We ran DFT-r2SCAN on Cu6AsPS4Se4 (Amm2) and found that its cell volume V (Z = 2) is 614.8 Å³ and its volume per atom is 19.21 Å³.
When CsGeF₃ (No. 161) is calculated with LAK, the cell volume V (hexagonal axes) is 630.6 Å³ and the number of formula units Z is 6.
When V₂MoFe (No. 225) is calculated with DFT-r2SCAN, the cell volume V is 205.7 Å³ and the number of formula units Z is 4.
We ran DFT-r2SCAN on Mn₂Rh₂CoIrSi₂ (No. 115) and found that its cell volume V is 101.9 Å³, its number of atoms in the cell is 8 and its volume per atom is 12.74 Å³.
We ran DFT-PBEsol on Ca5Ge3 (I4/mcm) and found that its cell volume V (Z = 4) is 849.9 Å³.
We ran DFT-r2SCAN on Nb₄Pt (No. 69) and found that its cell volume V is 347.6 Å³ and its number of formula units Z is 4.
When LaNiSiN (No. 129) is calculated with DFT-PBEsol, the cell volume V is 119.2 Å³ and the number of atoms in the cell is 8.
We ran r2SCAN+D3(BJ)+SOC on Lu2S2Te (P-3m1) and found that its cell volume V (5 atoms) is 123.5 Å³ and its volume per atom is 24.70 Å³.
When Ti2PtSi2 (Immm) is calculated with DFT-r2SCAN, the cell volume V (10 atoms) is 149.4 Å³.
We ran DFT-PBEsol on Sr3CaPt4Ga2 (C2) and found that its cell volume V is 449.3 Å³, its number of formula units Z is 2 and its volume per atom is 22.47 Å³.
When SnMoN2 (Aem2) is calculated with r2SCAN+rVV10, the cell volume V (Z = 8) is 458.6 Å³.
We ran PET-OMAD-S (machine-learned potential) on W₄Mo (No. 87) and found that its cell volume V is 156.3 Å³ and its number of formula units Z is 2.
When TaNb₃Zn₄ (No. 107) is calculated with mBEEF, the cell volume V is 264.3 Å³, the number of formula units Z is 2 and the volume per atom is 16.52 Å³.
When Na2Cu2SeTe (P4mm) is calculated with DFT (LDA), the cell volume V is 116.4 Å³ and the number of atoms in the cell is 6.
We ran DFT-r2SCAN on Y2BC2 (I4/mmm) and found that its cell volume V (Z = 2) is 144.7 Å³.
We ran DFT-PBEsol on Rb2Ag2HfS4 (C222) and found that its cell volume V (18 atoms) is 474.6 Å³.